Calculated properties

Formula, Space group, Case, Theory, Remark, Result
SrNi2Sn2, C2/m, 119Sn Mössbauer effect, r2SCAN meta-GGA, -, isomer shift against CaSnO3 or SnO2 (Sn) 1.87 mm/s; quadrupole splitting (Sn) -1.51 mm/s; field gradient Vzz (Sn) 18.2 ×10²¹ V/m²; field gradient's asymmetry (Sn) 0.04
GaSiO3, C2/c, -, r2SCAN meta-GGA, -, net moment 0.00 μB per atom
rhombohedral LaAlO3, -, -, r²SCAN with HSE06 band edges, -, p type limit above valence band 0.91 eV; n type limit below conduction band 0.11 eV
Sr6Pd2O, P21/c, -, r2SCAN meta-GGA, -, field gradient Vzz (O) 1.68 ×10²¹ V/m²; field gradient's asymmetry (O) 0.45; quadrupole coupling size (O) 1.04 MHz; highest NQR line (O) 0.300 MHz
CuPtF6, P-1, -, HSE06 hybrid DFT, -, energy of formation -1.61 eV per atom
Ba2HfZrO6, Fm-3m, -, DFT (PBEsol), -, density 7.34 g/cm³; energy above competing phases 0 meV/atom
Zr3WMn8, P1, -, r2SCAN meta-GGA, -, net spin moment (with spin-orbit coupling) 4.74 μB per formula unit
YMo2Si2C, P4/mmm, -, r2SCAN meta-GGA, -, "resistivity times mean free path, ρλ (along c) 14.97 10⁻¹⁶ Ω m²"
Mo2Cr3B2, C2/m, -, r2SCAN meta-GGA, -, field gradient Vzz (Mo) 2.81 ×10²¹ V/m²; field gradient's asymmetry (Mo) 0.96; quadrupole coupling size (Mo) 1.49 MHz; highest NQR line (Mo) 0.398 MHz; field gradient Vzz (B) 0.21 ×10²¹ V/m²; field gradient's asymmetry (B) 0.22
Sn6P2Se3S, C2/m, -, r²SCAN+rVV10, -, energy of formation -0.27 eV per atom
BaSrInVO6, F-43m, -, r2SCAN meta-GGA, -, calculated smallest direct gap 2.046 eV
VW2N3, R32, -, PET-MAD-S 1.6 (machine-learned potential), -, lowest optical phonon at the zone centre (negative if imaginary) 166.9 cm⁻¹
Ca2Ru2Zn, Immm, -, r2SCAN meta-GGA, -, absorption of a small sphere in water (400 to 700 nm) 13 μm²/μm³; absorption of a small sphere in water (700 to 1350 nm) 5.0 μm²/μm³
VRhPt14, P4/mmm, -, r2SCAN meta-GGA, -, site moments (V) -1.43 μB; site moments (Rh) 0.67 μB
Ga6NP4As, P3m1, -, GFN1-xTB (tight binding), without LO-TO splitting, top optical phonon 434 cm⁻¹
Ta3Ge, P42/n, -, r2SCAN meta-GGA, -, energy of formation -0.33 eV per atom
CSe2, P42/mnm, at 4.5 GPa, rev-vdW-DF2, -, calculated smallest direct gap 1.366 eV
ZrTi2Ni6, P-1, -, r2SCAN meta-GGA, -, field gradient Vzz (Zr) -4.63 ×10²¹ V/m²; field gradient's asymmetry (Zr) 0.42; quadrupole coupling size (Zr) 19.7 MHz; highest NQR line (Zr) 5.72 MHz; field gradient Vzz (Ti) 1.33 ×10²¹ V/m²; field gradient's asymmetry (Ti) 0.94
Ca3Mo2Si4O14, C2/c, -, r²SCAN+U, -, net moment 0.00 μB per atom
InO(OH), Pmn21, 600 K, r2SCAN meta-GGA, -, lattice thermal conductivity 7.5 W/(m K); isotopically pure lattice thermal conductivity 7.5 W/(m K); lattice thermal conductivity in 100 nm grains 5.3 W/(m K); lattice thermal diffusivity 2.3 mm²/s; isochoric heat capacity 3.30 MJ/(m³ K); heat capacity weighted anharmonic linewidth percent of frequency 3.6
Sr2TmTaO6, P21/c, 600 K, r2SCAN meta-GGA, -, lattice thermal conductivity (a) 2.0 W/(m K); lattice thermal conductivity (b) 1.9 W/(m K); lattice thermal conductivity (c) 2.0 W/(m K)
ZrTa2Fe3, P4/mmm, -, r2SCAN meta-GGA, -, magnetisation 0.17 T; spin polarisation at Fermi level -4 %
Pd6TeSe, Amm2, -, r2SCAN meta-GGA, -, "electrons per atom (filled shells, Pd 4d) 9.3; band centre from the Fermi level (filled shells, Pd 4d) -2.67 eV; electrons per atom (filled shells, Te 5s) 1.7; band centre from the Fermi level (filled shells, Te 5s) -12.72 eV; electrons per atom (filled shells, Te 5p) 3.9; band centre from the Fermi level (filled shells, Te 5p) -5.29 eV"
Li3IrO4, C2/m, -, r2SCAN meta-GGA, -, cohesive energy with spin-orbit coupling 4.48 eV/atom
Fe4Pt5Ga, P4/mmm, -, r2SCAN meta-GGA, -, bulk modulus 215 GPa
ZrWO4, I41/amd, -, r²SCAN+U, -, mean field temperature 61 K; Curie Weiss temperature 60 K
Sr2Bi2O5, P21/m, n-type carriers, r²SCAN with spin–orbit coupling, -, Seebeck coefficient at 600 K (doping 1e+18 per cm³) -680 μV/K; Seebeck coefficient at 600 K (doping 1e+19 per cm³) -482 μV/K; Seebeck coefficient at 600 K (doping 1e+20 per cm³) -286 μV/K; Seebeck coefficient at 600 K (doping 1e+21 per cm³) -104 μV/K
Cs2CoSeSF, Cm, -, HSE06 hybrid DFT, doubtful, mean electron mass 0.75 electron masses
Sr2Cu2S3, C2/m, -, r2SCAN meta-GGA, -, elastic constant (C44) 48.1 GPa; elastic constant (C55) 30.5 GPa; elastic constant (C66) 0.8 GPa; elastic constant (C15) -0.6 GPa; elastic constant (C25) -2.5 GPa; elastic constant (C35) -5.9 GPa
InTaO2, P21/c, -, r2SCAN meta-GGA, -, density 8.20 g/cm³; energy above competing phases 78 meV/atom; cohesive energy 6.10 eV/atom; states at Fermi level 0.15 per eV per atom
Sc6NiRu, I4/mmm, -, r2SCAN meta-GGA, -, field gradient Vzz (Ni) -0.39 ×10²¹ V/m²; field gradient's asymmetry (Ni) 0.00; quadrupole coupling size (Ni) 1.54 MHz; highest NQR line (Ni) 0.768 MHz; field gradient Vzz (Ru) -2.20 ×10²¹ V/m²; field gradient's asymmetry (Ru) 0.00
zircon-type ScAsO4, I41/amd, N on O's site, r²SCAN with HSE06 band edges, further charges may be stable, transition level above valence band (+3/+2) 1.26 eV; transition level below conduction band (+3/+2) 4.74 eV; transition level above valence band (+2/+1) 1.52 eV; transition level below conduction band (+2/+1) 4.48 eV; transition level above valence band (+1/0) 1.71 eV; transition level below conduction band (+1/0) 4.29 eV